DFT results

ScNb2Ni9 (space group P4/mmm) was studied in r²SCAN, where its C11 equals 279 GPa, its C12 equals 164 GPa, its C13 equals 164 GPa, its C33 equals 272 GPa, its C44 equals 71.7 GPa and its C66 equals 60.6 GPa.

Within r²SCAN, the 193Ir Mössbauer spectrum of Ti2Fe2RhIrAl2 (space group P-4m2, #115) is found to have a δ(Ir) relative to metallic Ir of 1.02 mm/s.

Within r²SCAN+rVV10, Mg2RhAgSb2 (space group P21/m) is found to have a modulus of rigidity (G) of 18 GPa and an elastic modulus of 51 GPa.

Within r²SCAN+rVV10 shifted to the HSE06 gap, Li2MgZrTe4 (space group P2/m, #10) is found to have a refractive index extrapolated to infinite wavelength of 3.44, an electronic part of the relative permittivity (εel) of 11.8, a n at 589 nm of 4.00, a long-wavelength birefringence of 0.832, a birefringence at 589 nm of 0.907 and a direct optical absorption onset E_onset at 1 μm⁻¹ of 0.51 eV.

Rb2AgHgBr5 (space group Cmc21) was studied in r²SCAN+rVV10, where its energy above hull (E_hull) equals 22 meV atom⁻¹, its cohesion energy equals 2.60 eV per atom, its volumetric mass density equals 5.10 g/cm^3 and its E_form (SOC) equals -1.158 eV per atom.

HfTi2B4 (space group Immm) was studied in PBEsol, where its lattice parameter a equals 3.076 Å, its cell length b equals 3.335 Å, its c-axis length equals 13.84 Å, its volumetric mass density equals 7.426 g/cm^3 and its avg. NN distance rNN equals 2.051 Å.

Ti2Au6Zn (space group C2/m, #12) was studied in r²SCAN, where its DOS at EF with SOC equals 0.42 per eV per atom.

Ti4Mn3Ru (space group Pmmm, #47) was studied in r²SCAN, where its wavelength at the reflectance minimum equals 480 nm and its reflectivity at the dip equals 48 %.

Holes in SbO2 (space group Pnna, #52) was studied in HSE06 with spin–orbit coupling, where its maximum S²σ/τ at room temperature equals 9.8 ×10¹⁰ W/(m K² s), its maximum S²σ/τ at 600 K equals 17 ×10¹⁰ W/(m K² s) and its maximum S²σ/τ at 900 K equals 20 ×10¹⁰ W/(m K² s).

SrC2N2Se2 (space group C2/c, #15) was studied in r²SCAN, where its low-frequency dielectric constant equals 6.8.

The S vacancy (VS) in AgZnGaS3 (space group Cm, #8) (at (0.5, 0, 0.7), Wyckoff 2a) was studied in DD-RSH-CAM (remark: further charges may be stable), where its trap level Et − Ev (0/2+) equals 0.80 eV and its trap depth Ec − Et (0/2+) equals 1.66 eV.

GaAlTeO6 (space group P4_2nm, #102) was studied in r²SCAN, where its low-frequency dielectric constant equals 10.8.

PF3 (space group Ama2, #40) (-1.5% (100) biaxial strain) was studied in r²SCAN+D4, where its conduction-band effective mass equals 1.84 m_e.

ordered Ta0.5Nb0.5Se2 (space group C2/m, #12) was studied in r²SCAN+rVV10, where its modulus of the niobium nuclear quadrupole coupling e²Qq/h equals 58.3 MHz and its highest NQR transition frequency for Nb equals 9.72 MHz.

LaNi5Si2 (space group Immm, #71) was studied in r²SCAN, where its C44 equals 39.7 GPa, its C55 equals 88.3 GPa and its C66 equals 64.3 GPa.

VRuF6 (space group R-3, #148) was studied in r²SCAN, where its volumetric mass density equals 4.511 g/cm^3, its avg. NN distance rNN equals 1.940 Å, its lattice parameter a equals 4.991 Å, its c-axis length equals 13.62 Å and its average of the 6 shortest interatomic distances from the Ru site equals 1.996 Å.

CsInSb (space group C2/m, #12) was studied in r²SCAN, where its Eg (r2SCAN, no SOC) equals 0.43 eV.

Within r²SCAN+rVV10, the 119Sn Mössbauer spectrum of ordered Y3SnTe0.5Se1.5 (space group C2/m, #12) is found to have an isomer shift at Sn nuclei (CaSnO3 or SnO2 standard) of 1.87 mm/s, an electric quadrupole splitting at the tin nucleus of -0.02 mm/s, a Vzz(Sn) of 0.25 ×10²¹ V/m² and an EFG asymmetry parameter η at the Sn site of 0.20.

Within DD-RSH-CAM, O vacancy in L-SbOF (space group Pnma) (remark: further charges may be stable) is found to have a trap level Et − Ev (0/2+) of 3.13 eV and a trap depth Ec − Et (0/2+) of 2.10 eV.

amorphous La53Ti35Y12 oxide was studied in r²SCAN+rVV10 (remark: a learned potential made the glass), where its gravimetric density equals 5.421 g/cm^3, its Young's modulus E equals 92.523 GPa, its mean cation coordination number equals 6.351, its average bond distance equals 2.304 Å and its formation energy equals -3.650 eV per atom.

La2Mg4NiCu (space group Amm2, #38) was studied in r²SCAN, where its Vzz(Ni) equals 7.90 ×10²¹ V/m², its EFG asymmetry parameter η at the Ni site equals 0.00, its modulus of the nickel nuclear quadrupole coupling e²Qq/h equals 30.9 MHz, its highest NQR transition frequency for Ni equals 15.5 MHz, its Vzz(Cu) equals 6.62 ×10²¹ V/m² and its EFG asymmetry parameter η at the Cu site equals 0.16.

F-43m GaP(110) on Cmc21 Bi2SiO5(100), fit 4 was studied in r²SCAN+rVV10 with HSE06 band edges, where its VBM of the film relative to the substrate equals 2.05 eV and its CBM of the film relative to the substrate equals 0.528 eV.

The 119Sn Mössbauer spectrum of HgSnSe (space group Cmcm, #63) was studied in r²SCAN+rVV10, where its isomer shift at Sn nuclei (CaSnO3 or SnO2 standard) equals 3.23 mm/s, its electric quadrupole splitting at the tin nucleus equals -1.24 mm/s, its Vzz(Sn) equals 14.1 ×10²¹ V/m² and its EFG asymmetry parameter η at the Sn site equals 0.60.

Within r²SCAN+rVV10, amorphous Al40Sn40In20 oxide (remark: a learned potential made the glass) is found to have a minimum thermal conductivity at room temperature (Cahill-Pohl model) of 1.1 W/(m·K), a Cahill minimum lattice thermal conductivity κ_min at high temperature of 1.3 W/(m·K), a longitudinal sound velocity of 5.91 km/s and a transverse sound speed cT of 3.08 km/s.